Calculated properties

ZnCu2PdSc4 (space group R-3m) was studied in r²SCAN, where its field gradient Vzz (Pd) equals -0.39 ×10²¹ V/m², its field gradient's asymmetry (Pd) equals 0.00, its quadrupole coupling size (Pd) equals 6.21 MHz, its highest NQR line (Pd) equals 1.86 MHz, its field gradient Vzz (Cu) equals 0.25 ×10²¹ V/m² and its field gradient's asymmetry (Cu) equals 0.00.

Within r2SCAN+rVV10, Sn4MgTe5 (space group R-3m) is found to have a field gradient Vzz (Mg) of 0.20 ×10²¹ V/m², a field gradient's asymmetry (Mg) of 0.00, a quadrupole coupling size (Mg) of 0.986 MHz and a highest NQR line (Mg) of 0.296 MHz.